Formula  Space group  Method  Result
ZnMg6Ca2  C2/m  r2SCAN  nearest neighbours (Mg–Zn) 2.69 Å; nearest neighbours (Mg–Mg) 2.96 Å; nearest neighbours (Ca–Mg) 3.32 Å
InSn3Se4  P4/mmm  r²SCAN+rVV10  nearest neighbours (In–Se) 2.97 Å; nearest neighbours (Sn–Se) 2.97 Å
CrYSi2  Cmcm  r2SCAN  nearest neighbours (Si–Si) 2.32 Å; nearest neighbours (Cr–Si) 2.47 Å; nearest neighbours (Y–Si) 3.04 Å
Cr3V  P4/mmm  r2SCAN  nearest neighbours (Cr–Cr) 2.56 Å; nearest neighbours (V–Cr) 2.56 Å
Ti2TeS2  P21/m  r2SCAN  nearest neighbours (Ti–S) 2.38 Å; nearest neighbours (Ti–Te) 2.86 Å
Sn2Se3S  P-1  r²SCAN+rVV10  nearest neighbours (Sn–S) 2.59 Å; nearest neighbours (Sn–Se) 2.70 Å
HfAmSrBaO6  P-1  r2SCAN  nearest neighbours (Hf–O) 2.07 Å; nearest neighbours (Am–O) 2.17 Å; nearest neighbours (Sr–O) 2.55 Å; nearest neighbours (Ba–O) 2.69 Å
beta-lithium hexafluorogallate  -  r2SCAN  nearest neighbours (Li–F) 1.83 Å; nearest neighbours (Ga–F) 1.87 Å
BiTl4Br7  C2/m  r²SCAN+rVV10  nearest neighbours (Bi–Br) 2.79 Å; nearest neighbours (Tl–Br) 2.93 Å
Cd2BaCs2S4  C2/m  r²SCAN+rVV10  nearest neighbours (Cd–S) 2.47 Å; nearest neighbours (Ba–S) 3.11 Å; nearest neighbours (Cs–S) 3.57 Å
GaNb6Ge  Pm-3  r2SCAN  nearest neighbours (Nb–Nb) 2.54 Å; nearest neighbours (Nb–Ge) 2.87 Å; nearest neighbours (Nb–Ga) 2.89 Å
Al2Nb  Cmmm  r2SCAN  nearest neighbours (Al–Al) 2.69 Å; nearest neighbours (Nb–Al) 2.71 Å
Ho21Cs6S34Cl  C2/m  r²SCAN+rVV10  nearest neighbours (Ho–S) 2.60 Å; nearest neighbours (Cs–Cl) 3.37 Å
CsAlSiO4  Pna21  r2SCAN  nearest neighbours (Si–O) 1.61 Å; nearest neighbours (Al–O) 1.73 Å; nearest neighbours (Cs–O) 3.11 Å
AlGaS3  Cmc21  r²SCAN+rVV10  nearest neighbours (Ga–S) 2.22 Å; nearest neighbours (Al–S) 2.37 Å
RuRh2  I4/mmm  r2SCAN  nearest neighbours (Ru–Rh) 2.65 Å
Fe4K14O13  P21/c  r²SCAN+U  nearest neighbours (Fe–O) 1.87 Å; nearest neighbours (K–O) 2.55 Å
KLuS2  P63/mmc  r²SCAN+rVV10  nearest neighbours (Lu–S) 2.70 Å; nearest neighbours (K–S) 3.15 Å
TaScP  Pnma  r2SCAN  nearest neighbours (Ta–P) 2.54 Å; nearest neighbours (Sc–P) 2.72 Å
CrNbGe  P-62m  r2SCAN  nearest neighbours (Cr–Ge) 2.47 Å; nearest neighbours (Nb–Ge) 2.71 Å
Ba2LaPd9  R-3m  r2SCAN  nearest neighbours (Pd–Pd) 2.72 Å; nearest neighbours (La–Pd) 3.15 Å; nearest neighbours (Ba–Pd) 3.19 Å
OsTiLaO6  P312  r2SCAN  nearest neighbours (Os–O) 1.96 Å; nearest neighbours (Ti–O) 1.96 Å; nearest neighbours (La–O) 2.44 Å
AgNa3H4  Pmn21  r2SCAN  nearest neighbours (Ag–H) 1.83 Å; nearest neighbours (Na–H) 2.17 Å
Ba3CuTc2O9  C2/m  r2SCAN  nearest neighbours (Tc–O) 1.88 Å; nearest neighbours (Cu–O) 2.06 Å; nearest neighbours (Ba–O) 2.77 Å